DFT results

TlBa3Br [P21/m, No. 11] by r2SCAN+rVV10 → ωp 1.79 eV, Fermi-surface rms average of vF 3.21 ×10⁵ m/s, product of resistivity and mean free path 53.3 ×10⁻¹⁶ Ω m², lowest Drude plasma frequency 0.98 eV, maximum Drude plasma frequency 2.58 eV, ρλ product along the best axis 28.0 ×10⁻¹⁶ Ω m²